| Crystal | Symmetry | Case | Functional | Result |
|---|---|---|---|---|
| monoclinic MnPdTiSe₄ | No. 8 | - | r²SCAN | compression modulus 61 GPa |
| B<sub>2</sub>Na<sub>2</sub>O<sub>10</sub>TeY<sub>2</sub> | P2<sub>1</sub>/c | - | r²SCAN | α<sub>e</sub> 2.77; electron polaron stabilization energy 181 meV; polaron mass for electrons 1.3 m0; mean longitudinal optical phonon energy 63 meV |
| Y7In | Fm-3m | - | r²SCAN | small-sphere absorption in water over the 400–700 nm range 26 μm²/μm³; small-sphere absorption in water over the 700–1350 nm range 5.1 μm²/μm³ |
| BaSi<sub>2</sub>Zn<sub>2</sub> | P-3m1 | - | PET-OMat-S (machine-learned potential) | lowest optical-branch frequency at the BZ center (negative for an imaginary mode) 43.93 cm-1 |
| In<sub>2</sub>TiZr<sub>2</sub> | C2/m | - | r²SCAN | mean Bader charge on zirconium atoms 0.69 e; mean Bader charge on titanium atoms 0.63 e; mean Bader charge on indium atoms -1.00 e |
| MnPO<sub>4</sub> (manganese(III) orthophosphate) | Pnma | - | r²SCAN | formation energy per atom -2.3 eV atom⁻¹ |
| FeMnTa<sub>2</sub> | P4/mmm | - | r²SCAN | magnetic moment per atom 0.2 μB/atom |
| AlFeMn | P6<sub>3</sub>/mmc | double counting: fixed, bands: r2scan, kelvin: 600 | r2SCAN+DMFT at 600 K with a fixed double counting, paramagnetic | charge gap of the paramagnetic DMFT solution 0.0 eV; largest long-lived local moment along one axis in paramagnetic DMFT 2.97 Bohr magnetons; largest equal-time local moment ⟨m_z²⟩^(1/2) from dynamical mean-field theory (DMFT) 3.26 Bohr magnetons |